Computed values

r2SCAN predicts that Ba2TaN3 (Cmcm, orthorhombic) has a dE_g/dP of -8.8 meV/GPa, a calculated dE_g/d ln V of 0.68 eV, a calculated slope of the minimum direct gap vs. ln(V/V_0) of 1.19 eV and a bulk modulus −V(∂P/∂V) of 77.9 GPa.
r2SCAN gives Y2(CN2)3 (R-3c, rhombohedral) a dE_g/dP of 12.9 meV/GPa, a calculated dE_g/d ln V of -0.87 eV, a calculated slope of the minimum direct gap vs. ln(V/V_0) of -1.73 eV and a bulk modulus −V(∂P/∂V) of 67.1 GPa.
r2SCAN gives V2O2(CN2) (P-3m1, trigonal) a dE_g/dP of -11.0 meV/GPa, a calculated dE_g/d ln V of 1.95 eV, a calculated slope of the minimum direct gap vs. ln(V/V_0) of 0.44 eV, a logarithmic derivative of the magnetic moment with respect to volume of 0.18 and a bulk modulus −V(∂P/∂V) of 177 GPa.
r2SCAN+rVV10 gives C12H8CdI2N4O (P21, monoclinic) a dE_g/dP of -31.8 meV/GPa, a calculated dE_g/d ln V of 0.39 eV, a calculated slope of the minimum direct gap vs. ln(V/V_0) of 0.77 eV and a bulk modulus −V(∂P/∂V) of 12.2 GPa.